{"compound": "Pb6(Te2O6)(TeO3)2Br4", "space_group": "C2/m, no. 12", "observed": "Pb6(Te2O6)(TeO3)2Br4 (monoclinic): density 7.295 g/cm³ (single crystal, calculated from X-ray cell)", "method": "r2SCAN", "E above hull [meV per atom]": 0.0, "cohesive energy per atom [eV/atom]": 3.75, "D_calc [g/cm³]": 7.19, "ΔEf with SOC [eV/atom]": -1.145}
{"compound": "ordered Ba0.5Ca0.5O", "space_group": "Pnma, no. 62", "method": "r2SCAN", "E above hull [meV per atom]": 59, "cohesive energy per atom [eV/atom]": 5.38, "D_calc [g/cm³]": 4.94}
{"compound": "CsCaP3O9", "space_group": "Pnma", "method": "r2SCAN", "E above hull [meV per atom]": 0.0, "cohesive energy per atom [eV/atom]": 5.39, "D_calc [g/cm³]": 2.83}
{"compound": "GdAlO3", "space_group": "Imma, no. 74", "observed": "GdAlO3 (perovskite, Pnma): density 7.4 g/cm³ (theoretical full density)", "method": "r2SCAN", "E above hull [meV per atom]": 10, "cohesive energy per atom [eV/atom]": 6.80, "D_calc [g/cm³]": 7.49}
{"compound": "Pb2PdF6", "space_group": "Cmce", "method": "r2SCAN", "E above hull [meV per atom]": 0.0, "cohesive energy per atom [eV/atom]": 3.85, "D_calc [g/cm³]": 7.21, "ΔEf with SOC [eV/atom]": -2.099}
{"compound": "CaHf15O31", "space_group": "P1, no. 1", "method": "r2SCAN", "E above hull [meV per atom]": 48, "cohesive energy per atom [eV/atom]": 7.69, "D_calc [g/cm³]": 9.54, "ΔEf with SOC [eV/atom]": -3.733, "cohesive energy with SOC [eV/atom]": 7.57}
{"compound": "Fr5Am2S4ICl8", "space_group": "Immm, no. 71", "method": "r²SCAN+rVV10", "E above hull [meV per atom]": 38, "D_calc [g/cm³]": 5.06, "ΔEf with SOC [eV/atom]": -1.909}
{"compound": "C26H36N2O12Zn3", "space_group": "P-1", "method": "r²SCAN+rVV10", "E above hull [meV per atom]": 108, "cohesive energy per atom [eV/atom]": 4.69, "D_calc [g/cm³]": 1.76}
{"compound": "FeN2F2", "space_group": "C2/m", "method": "r²SCAN+rVV10", "E above hull [meV per atom]": 87, "cohesive energy per atom [eV/atom]": 4.62, "D_calc [g/cm³]": 2.86}
{"compound": "LaIrSe3", "space_group": "Pnma, no. 62", "method": "r2SCAN", "E above hull [meV per atom]": 26, "cohesive energy per atom [eV/atom]": 5.06, "D_calc [g/cm³]": 8.42, "ΔEf with SOC [eV/atom]": -1.331}
{"compound": "Cs2HgSiTe4", "space_group": "I-42m, no. 121", "method": "r²SCAN+rVV10", "E above hull [meV per atom]": 6, "cohesive energy per atom [eV/atom]": 2.82, "D_calc [g/cm³]": 5.56, "ΔEf with SOC [eV/atom]": -0.680}
{"compound": "CaCr2Se4", "space_group": "P2/m, no. 10", "method": "r2SCAN", "E above hull [meV per atom]": 32, "cohesive energy per atom [eV/atom]": 3.97, "D_calc [g/cm³]": 4.77}
{"compound": "CaBr2·6H2O", "space_group": "P321, no. 150", "observed": "density 2194 kg/m³ (297 K)", "method": "r²SCAN+rVV10", "E above hull [meV per atom]": 0.0, "cohesive energy per atom [eV/atom]": 3.67, "D_calc [g/cm³]": 2.33}
{"compound": "perovskite FeTiO3", "space_group": "Pnma", "observed": "FeTiO3 (ilmenite, R-3): density 4.7 g/cm³ (specific gravity)", "method": "r²SCAN+U", "E above hull [meV per atom]": 63, "D_calc [g/cm³]": 4.97}
{"compound": "Ca2LaZn", "space_group": "I4/mmm", "method": "r2SCAN", "E above hull [meV per atom]": 5, "cohesive energy per atom [eV/atom]": 2.55, "D_calc [g/cm³]": 3.48}
{"compound": "YbP5O14", "space_group": "C2/c, no. 15", "method": "r2SCAN", "E above hull [meV per atom]": 0.0, "cohesive energy per atom [eV/atom]": 5.41, "D_calc [g/cm³]": 3.61, "ΔEf with SOC [eV/atom]": -2.477}
{"compound": "Cs2LiAg3F12", "space_group": "R-3, no. 148", "method": "r2SCAN", "E above hull [meV per atom]": 0.0, "cohesive energy per atom [eV/atom]": 3.16, "D_calc [g/cm³]": 4.59}
{"compound": "ordered Rb2Ge0.5Si0.5S3", "space_group": "Cm, no. 8", "method": "r²SCAN+rVV10", "E above hull [meV per atom]": 1, "cohesive energy per atom [eV/atom]": 3.78, "D_calc [g/cm³]": 2.98}
{"compound": "La2MgPtO6", "space_group": "P21/c", "method": "r2SCAN", "E above hull [meV per atom]": 0.0, "cohesive energy per atom [eV/atom]": 5.98, "D_calc [g/cm³]": 7.89, "ΔEf with SOC [eV/atom]": -2.763}
{"compound": "SrU(BO3)2", "space_group": "R-3, no. 148", "method": "r²SCAN+U", "E above hull [meV per atom]": 42, "D_calc [g/cm³]": 5.47}
{"compound": "Rb2Y2PaTe6", "space_group": "C2/m, no. 12", "method": "r²SCAN+rVV10", "E above hull [meV per atom]": 8, "cohesive energy per atom [eV/atom]": 4.41, "D_calc [g/cm³]": 5.09, "ΔEf with SOC [eV/atom]": -1.478}
{"compound": "BaScSe3", "space_group": "C2/m, no. 12", "method": "r²SCAN+rVV10", "E above hull [meV per atom]": 120, "cohesive energy per atom [eV/atom]": 4.78, "D_calc [g/cm³]": 4.78}
{"compound": "NiPdAlF6", "space_group": "C2/c, no. 15", "method": "r²SCAN+U", "E above hull [meV per atom]": 158, "D_calc [g/cm³]": 4.39}
{"compound": "elpasolite-type (NH4)2NaGaF6", "method": "r2SCAN", "E above hull [meV per atom]": 0.0, "cohesive energy per atom [eV/atom]": 3.71, "D_calc [g/cm³]": 2.66}
{"compound": "CsCd(SCN)3", "space_group": "P21/c, no. 14", "method": "r2SCAN", "E above hull [meV per atom]": 199, "cohesive energy per atom [eV/atom]": 4.53, "D_calc [g/cm³]": 2.81}
{"compound": "La2CoRuO8", "space_group": "P-1, no. 2", "method": "r²SCAN+U", "E above hull [meV per atom]": 141, "D_calc [g/cm³]": 6.11}
{"compound": "Cs2Pb3F8", "space_group": "C2/m, no. 12", "method": "r2SCAN", "E above hull [meV per atom]": 76, "cohesive energy per atom [eV/atom]": 3.89, "D_calc [g/cm³]": 5.24, "ΔEf with SOC [eV/atom]": -2.513}
{"compound": "SrMgBiH", "space_group": "P4/nmm, no. 129", "method": "r2SCAN", "E above hull [meV per atom]": 0.0, "cohesive energy per atom [eV/atom]": 2.76, "D_calc [g/cm³]": 5.52, "ΔEf with SOC [eV/atom]": -0.709}
{"compound": "BeCdSi2As4", "space_group": "I-4, no. 82", "method": "r2SCAN", "E above hull [meV per atom]": 44, "cohesive energy per atom [eV/atom]": 3.42, "D_calc [g/cm³]": 4.64}
{"compound": "Rb2RhNp3O12", "space_group": "P-1, no. 2", "method": "r2SCAN", "E above hull [meV per atom]": 67, "cohesive energy per atom [eV/atom]": 5.52, "D_calc [g/cm³]": 6.26, "ΔEf with SOC [eV/atom]": -2.553}
{"compound": "Tl3PuSb2Se6", "space_group": "C2/m, no. 12", "method": "r²SCAN+rVV10", "E above hull [meV per atom]": 7, "cohesive energy per atom [eV/atom]": 3.43, "D_calc [g/cm³]": 7.55}
{"compound": "C15H12N4", "space_group": "P-1, no. 2", "method": "r²SCAN+rVV10", "E above hull [meV per atom]": 247, "cohesive energy per atom [eV/atom]": 5.19, "D_calc [g/cm³]": 1.39}